Calculated properties

Task: estimate the r2SCAN meta-GGA result for SrAlSn in No. 187.
Answer: total spin moment 0.00 μB per formula unit

Task: estimate the HSE06 hybrid DFT result for Nd$_{3}$WO$_{6}$(BO$_{3}$) in No. 173 (remark: 4f moments left out).
Answer: magnetic moment per formula unit 0.00 μB

Q: What does r2SCAN meta-GGA give for ScZr$_{7}$Co$_{16}$In$_{8}$ in No. 160 (remark: the magnetic order is undecided)?
A: The net moment per formula unit is 0.00 μB.

Q: What does GGA-PBE give for Y3CoAu5 in R-3 (remark: another spin order may be lower)?
A: The total spin moment is 1.42 μB per formula unit.

Q: What does SCAN give for V$_{3}$GeS$_{4}$O in No. 187 (remark: another spin order may be lower)?
A: The total spin moment per formula unit is 8.78 μB.

Q: What does r2SCAN meta-GGA give for Eu$_{2}$Y$_{2}$Se$_{5}$ in No. 55 (remark: the magnetic order is undecided)?
A: The magnetic moment per formula unit is 13.97 μB.

Q: What does r2SCAN+U+rVV10 give for Rb3NaMnCl6 in R-3m (remark: the magnetic order is undecided)?
A: The net moment is 0.00 μB/formula unit.

Task: estimate the HSE06 hybrid DFT result for delafossite CuFeO$_{2}$.
Answer: total spin moment 5.0 μB per formula unit

Q: What does r2SCAN meta-GGA give for VSnO$_{2}$ in No. 166 (remark: other calculations of this phase find no net moment)?
A: The net magnetic moment is 1.92 μB/formula unit.

Q: What does r2SCAN+U give for RaV$_{4}$O$_{8}$ in No. 12 (remark: the magnetic order is undecided)?
A: The magnetic moment is 6.00 μB/formula unit.

Task: estimate the r2SCAN+rVV10 result for (NH$_{4}$)$_{2}$ReCl$_{6}$ in No. 225.
Answer: total spin moment 0.00 μB/formula unit

Task: estimate the r2SCANh result for Hf$_{3}$WMo(PO$_{4}$)$_{6}$ in No. 146.
Answer: net magnetic moment 0.00 μB per formula unit